DFT results

| formula | space group | theory | remark | result |
|---|---|---|---|---|
| YAgOS | I-4m2, no. 119 | DFT-PBE | - | volume of the conventional unit cell (16 atoms) 293.5 Å³ |
| RbAg2AuSe2 | C2/m, no. 12 | AM05 | - | volume of the conventional unit cell 380.8 Å³; number of atoms in the cell 12; volume per atom 31.73 Å³ |
| Co3Ni4Cu | P2/m, no. 10 | SevenNet-0 (machine-learned potential) | - | volume of the conventional unit cell 88.12 Å³; number of atoms in the cell 8 |
| MgSn4Te5 | P3m1 | DFT-r2SCAN | - | volume of the conventional unit cell 336.4 Å³; number of formula units Z 1 |
| HfSc3Ti4P4 | I4mm, no. 107 | GAM | - | volume of the conventional unit cell (24 atoms) 379.7 Å³ |
| Ni3CdInS2 | R-3m, no. 166 | r²SCANh | - | volume of the conventional unit cell (hexagonal axes) 336.2 Å³; number of formula units Z 3; volume per atom 16.01 Å³ |
| Hf2NiGeSi | C2/m, no. 12 | SevenNet-l3i5 (machine-learned potential) | - | volume of the conventional unit cell (20 atoms) 322.6 Å³ |
| RbSr3ZnPAs2 | Pmm2, no. 25 | PET-OMAD-S (machine-learned potential) | - | volume of the conventional unit cell 270.1 Å³; number of atoms in the cell 8 |
| TaRhCoZn | I-4m2, no. 119 | BEEF-vdW | - | volume of the conventional unit cell (8 atoms) 112.7 Å³; volume per atom 14.08 Å³ |
| C54-titanium disilicide | - | AM05 | - | volume of the conventional unit cell (24 atoms) 329.4 Å³ |
| Ta3Fe8Sn | R3m | PET-OMat-S (machine-learned potential) | - | volume of the conventional unit cell (hexagonal axes) 482.2 Å³; number of atoms in the cell 36 |
| NiCo3Al4 | Cmmm, no. 65 | DFT-PBEsol | - | volume of the conventional unit cell (Z = 2) 182.1 Å³ |
| Rb3LuBr6 | R3 | r²SCAN0 | - | volume of the conventional unit cell (hexagonal axes) 1216 Å³; number of formula units Z 3; volume per atom 40.53 Å³ |
| Sc2TiAlC | P4/mmm | DFT-r2SCAN | - | volume of the conventional unit cell (Z = 1) 84.30 Å³ |
| IrBeGe | Pnma, no. 62 | DFT-r2SCAN | - | volume of the conventional unit cell 154.4 Å³; number of formula units Z 4 |
| PbYb2Cl6 | P21/m, no. 11 | DFT-r2SCAN | - | volume of the conventional unit cell 516.6 Å³; number of formula units Z 2 |
| BaIrZn3 | Imma | DFT-r2SCAN | - | volume of the conventional unit cell (20 atoms) 449.8 Å³ |
| BeAl2Se4 | I-4, no. 82 | PET-OMat-S (machine-learned potential) | - | volume of the conventional unit cell (14 atoms) 319.3 Å³ |
| ordered TiFeRhGa0.5Al0.5 | P-4m2, no. 115 | DFT-r2SCAN | - | volume of the conventional unit cell 104.0 Å³; number of atoms in the cell 8 |
| Fe2Pd7 | P-31m | DFT-r2SCAN | - | volume of the conventional unit cell (9 atoms) 130.3 Å³; volume per atom 14.48 Å³ |
| HgTe | Pnnm | r²SCAN+rVV10 | - | volume of the conventional unit cell 264.7 Å³; number of atoms in the cell 8 |
| MgZnTe2 | R3m, no. 160 | DFT-r2SCAN | - | volume of the conventional unit cell (hexagonal axes) 746.7 Å³; number of formula units Z 6 |
| bismuth selenoiodide | Pnma, no. 62 | BLYP | it relaxed far from the starting structure | volume of the conventional unit cell 673.2 Å³; number of formula units Z 4; volume per atom 56.10 Å³ |
| carbon disulphide | Pbcn, no. 60 | HSE06+D3 | - | volume of the conventional unit cell (12 atoms) 364.0 Å³ |